Computed values

- Co-Ga-Al compound Co5Ga4Al in P4/mmm: r2SCAN volume of the unit cell 115.9 Å³, number of formula units Z 1
- rubidium lanthanum antimonide Rb3LaSb2 in Ibam: r2SCAN+rVV10 volume of the unit cell (Z = 4) 1158 Å³